Calculated properties

HSE06 gives a Zn vacancy defect (Vac(Zn)) in Ag2ZnSiS4 (#7) (remark: further charges may be stable) a (0/2+) CTL above the VBM of 0.23 eV, a (0/2+) CTL below the CBM of 2.73 eV, a (2-/0) CTL above the VBM of 0.83 eV and a (2-/0) CTL below the CBM of 2.12 eV.